crystal; symmetry; system; functional; remark; result; experiment
film of inverse perovskite Ti3AlN(100) on rhombohedral RbErS2(0001), fit 2; -; -; r2SCAN+rVV10 with HSE06 band edges; "this method failed a lab check: a barrier's change between two metals on one substrate; 4f levels left out"; "Ec − EF at the interface 2.87 eV; EF − Ev at the interface 0.292 eV"; -
3C-Ag(111)/cubic Pd16S7(110) interface; -; -; r2SCAN+rVV10; -; "work of separation (WoS) 2.26 J m-2; minimum atom–atom distance between film and substrate 2.59 Å"; -
Ru4Co5Ir3; C2; -; HSE; -; D(E) averaged from about 0.4 eV below to about 0.4 eV above EF 0.719 states/eV per atom; -
TiNb15; Pm-3m; biaxially strained by +2.4% in the (110) plane; r2SCAN+D3(BJ)-ATM; -; "D(E) averaged from about 0.4 eV below to about 0.4 eV above EF 1.342 states/eV per atom; strain energy per atom 6.567 meV/atom; mean in-plane stress (negative in compression) 1.916 GPa"; -
Ni3VTe4; P-43m; -; r²SCAN; -; "saturation magnetic polarisation Js 0.15 T; degree of spin polarisation at the Fermi energy -18 %"; -
RuAsP; Pmn21; -; r²SCAN; -; "me* along b 0.47 m_e; electron effective mass me* along the a direction 0.74 m_e; effective electron mass in the c direction 1.9 m_e"; -
film of tetragonal Mn3Ga(001) on cubic KNiF3(100); -; -; r2SCAN+rVV10 with HSE06 band edges; this method failed a lab check: a barrier's change between two metals on one substrate; "Ec − EF at the interface 2.30 eV; EF − Ev at the interface 3.94 eV"; -
Sc4SnSe3; Cmmm; -; PET-OMat-S (machine-learned potential); -; E_f -1.3 eV atom⁻¹; -
CsRb2At3; P-3m1; -; r²SCAN; -; E_f -1.8 eV atom⁻¹; -
TiMoC2; R-3m; -; r²SCAN; -; "modulus of rigidity 219 GPa; Young's modulus 531 GPa"; -
Nb7Rh6; R-3m; (01-15) surface; r²SCAN; -; surface formation energy 2.5 J m-2; -
SrSi7P10; P1; interstitial Si; DD-RSH-CAM; further charges may be stable; "trap level Et − Ev (2+/+) 1.28 eV; trap depth Ec − Et (2+/+) 0.08 eV; trap level Et − Ev (+/0) 1.34 eV; donor ionization energy (+/0) 0.02 eV"; -
SrLa2Ta2N6; I4/mmm; -; r²SCAN; -; E_f -1.5 eV atom⁻¹; -
monoclinic KCrF3; -; -; r2SCAN+U; -; "closest Cr–F contact distance 1.97 Å; closest K–F contact distance 2.75 Å"; -
Ba4SrBi3O12; C2/m; -; r²SCAN; -; "real part ε1 of the complex permittivity for 633 nm light 6.5; Im(ε) at 633 nm 3.4"; -
CdP2; Pna21; at 4 GPa; GGA-PBEsol; -; average electron effective mass 0.48 m_e; -
KMgP; P4/nmm; free carriers (electrons); HSE06 + SOC; -; "maximum PF/τ at 300 K with a Seebeck coefficient of at least 100 μV/K in magnitude 1.9 ×10¹⁰ W/(m K² s); maximum PF/τ at 600 K with a Seebeck coefficient of at least 100 μV/K in magnitude 5.5 ×10¹⁰ W/(m K² s)"; -
Nb5Si3; I4/mcm; -; r²SCAN; -; "rms electron velocity at the Fermi level 3.39 10⁵ m/s; intraband plasma frequency for a-axis polarisation 3.06 eV; plasma frequency along the b axis 3.06 eV; unscreened plasma frequency along c 2.84 eV"; -
ScInAl2O6; P-3m1; -; DD-RSH-CAM with spin-orbit coupling; -; calculated minimum direct energy gap less the fundamental gap with the dielectric-dependent range-separated hybrid DD-RSH-CAM 0.02 eV; -
Ga2TeS2; Cc; -; the Bethe-Salpeter equation for an X-ray absorption spectrum (on r2SCAN's bands); at one of S's 2 sites; BSE-calculated cross-section σ at the first peak of the sulfur K-edge NEXAFS spectrum 0.35 Mb; -
Cs2TiCl6; Fm-3m; -; r²SCAN; -; "crystal density 3.186 g/cm^3; avg. NN distance rNN 2.644 Å; lattice parameter a 10.31 Å; ⟨dNN⟩ (Ti site, 6-fold coordination) 2.356 Å"; density = 3.28 g/cm³ (298 K), a = 10.22 Å (K2PtCl6 type)
Ca(NH3)2(BH4)2; Pbcn; -; r2SCAN+rVV10; -; "single-axis rms displacement u_rms (Ca, 298 K) 0.130 Å; single-axis rms displacement u_rms (B, 298 K) 0.148 Å; single-axis rms displacement u_rms (N, 298 K) 0.164 Å; single-axis rms displacement u_rms (H, 298 K) 0.257 Å"; -
F-43m ScPdSb(110) on F-43m CdTe(110); -; -; r2SCAN+rVV10; -; "work of separation (WoS) 1.43 J m-2; minimum atom–atom distance between film and substrate 2.76 Å; interface dipole (ID) 0.0348 eV"; -
Pd6Ge2As; P-62m; -; r²SCAN; -; "electron occupation of the 4s subshell per arsenic atom 1.6; As 4s-band center vs. EF (occupied states) -12.62 eV; electron occupation of the 4p subshell per arsenic atom 3.5; As 4p-band center vs. EF (occupied states) -5.39 eV"; -